* TiVSi (P4/nmm): HSE06 cell volume V 85.08 Å³, number of formula units Z 2
* Mn6Co5Ni (Immm): r2SCAN cell volume V (24 atoms) 279.1 Å³, volume per atom 11.63 Å³
* AlGaB3N2P3 (Cm): MACE-MPA-0 (machine-learned potential) cell volume V (Z = 2) 252.8 Å³
* SnGeTe2 (Pmn2_1): rev-vdW-DF2 cell volume V 239.8 Å³, number of formula units Z 2
* Al2SnSi2 (Amm2): r2SCAN cell volume V 3338 Å³, number of formula units Z 32, volume per atom 20.86 Å³
* Sc8In (I4/mmm): r2SCAN-L cell volume V (Z = 2) 432.4 Å³, volume per atom 24.02 Å³
* Li2AgNpCl8 (P-1): r2SCAN+rVV10 cell volume V (Z = 1) 299.0 Å³
* ScCrF5 (P2_1/m): r2SCAN+U+rVV10 cell volume V 204.5 Å³, number of atoms in the cell 14